[DFT (r2SCAN)] GaZn₃Ag₄Ba₂ (space group P4̄m2, No. 115): E_hull = 64 meV per atom, atomization energy per atom = 2.50 eV atom⁻¹, density of states at the Fermi energy = 0.48 per eV per atom, bare electronic specific heat coefficient γ = 11.4 mJ/(mol K²), D_calc = 6.93 g/cc
[DFT (r2SCAN)] lithium gallium disulfide (LiGaS2) (space group Pna2₁, No. 33): 50 K vibrational entropy = 8.4 J/(mol K), 100 K vibrational entropy = 28.4 J/(mol K), 200 K vibrational entropy = 68.8 J/(mol K), 298 K vibrational entropy = 100.8 J/(mol K), 600 K vibrational entropy = 165.2 J/(mol K), 1000 K vibrational entropy = 215.2 J/(mol K)
[r2SCAN, quasi-harmonic to first order, at constant pressure, with the electrons' part, if any] LaNbO4 (space group P21/c): constant-pressure heat capacity C_p at 300 K computed with the r2SCAN functional = 118.8 J/(mol K)
[PBEsol+DMFT] Ga₂CuIr₂CrTi₂ (space group P4̄m2, No. 115): Sommerfeld coefficient γ = 43.048 mJ/(mol K²)
[r2SCAN+rVV10] Eu₂NaSe₃ (space group Immm, No. 71): E_hull = 0.0 meV per atom, atomization energy per atom = 4.35 eV atom⁻¹, density of states at the Fermi energy = 1.16 per eV per atom, bare electronic specific heat coefficient γ = 16.44 mJ/(mol K²), D_calc = 5.78 g/cc
[PBEsol+DMFT] InMoHf₂ (space group P4/mmm, No. 123): Sommerfeld coefficient γ = 5.668 mJ/(mol K²)
[DFT (r2SCAN)] BiFe₂Y₆ (space group Immm, No. 71): E_hull = 88 meV per atom, atomization energy per atom = 4.22 eV atom⁻¹, density of states at the Fermi energy = 0.63 per eV per atom, bare electronic specific heat coefficient γ = 13.32 mJ/(mol K²), D_calc = 5.82 g/cc, spin-orbit-corrected formation energy per atom = -0.174 eV atom⁻¹
[DFT (r2SCAN)] Mn₂CoTe₄ (space group Fd3̄m, No. 227): E_hull = 78 meV per atom, atomization energy per atom = 3.24 eV atom⁻¹, density of states at the Fermi energy = 0.46 per eV per atom, bare electronic specific heat coefficient γ = 7.56 mJ/(mol K²), D_calc = 6.22 g/cc, spin-orbit-corrected formation energy per atom = -0.335 eV atom⁻¹
[PBEsol+DMFT] Zr3NiO (space group Cmcm), -0.75% biaxial strain in the (010) plane: Sommerfeld coefficient γ = 8.335 mJ/(mol K²)
[DFT (r2SCAN)] Al₃Pd₁₂Mo (space group P4/mmm, No. 123): E_hull = 34 meV per atom, atomization energy per atom = 4.58 eV atom⁻¹, density of states at the Fermi energy = 0.55 per eV per atom, bare electronic specific heat coefficient γ = 20.6 mJ/(mol K²), D_calc = 10.33 g/cc
[a learned potential, harmonic, on a structure that the potential relaxed and DFT didn't] OsReTa₂HfB₂ (space group Amm2, No. 38): upper edge divided by lower edge of the lowest-frequency gap in the phonon spectrum computed with a machine-learning force field (1 without a gap) = 2.19, zero-point vibrational energy (ZPVE) from a machine-learning interatomic potential = 52.0 meV per atom, vibrational contribution to the entropy at T = 298 K (ML potential) = 179.2 J/(mol K)
[r2SCAN+rVV10] Na6CaI8 (space group Fm-3m): 50 K vibrational entropy = 147 J/(mol K), 100 K vibrational entropy = 332 J/(mol K), 200 K vibrational entropy = 566 J/(mol K), 298 K vibrational entropy = 710 J/(mol K), 600 K vibrational entropy = 969 J/(mol K), 1000 K vibrational entropy = 1160 J/(mol K)
[PBEsol+DMFT] CuFe₃ (space group Pmm2, No. 25): Sommerfeld coefficient γ = 82.20 mJ/(mol K²)
[r2SCAN+rVV10] SnGa₄Sb₂Te (space group I4̄2m, No. 121): 50 K vibrational entropy = 49.6 J/(mol K), 100 K vibrational entropy = 125.6 J/(mol K), 200 K vibrational entropy = 238.4 J/(mol K), 298 K vibrational entropy = 312.8 J/(mol K), 600 K vibrational entropy = 448.8 J/(mol K), 1000 K vibrational entropy = 549.6 J/(mol K)
[DFT (r2SCAN)] CuSn with Au substituted for 5 of the 10 Cu atoms: volume change vs. the unreacted elements = -1.78 %, formation energy relative to the pure elements = -0.142 eV/atom, formation energy relative to competing phases = -0.013 eV/atom
[DFT (r2SCAN)] CuPd₆V (space group P4/mmm, No. 123): E_hull = 8 meV per atom, atomization energy per atom = 4.34 eV atom⁻¹, density of states at the Fermi energy = 0.92 per eV per atom, bare electronic specific heat coefficient γ = 17.36 mJ/(mol K²), D_calc = 10.93 g/cc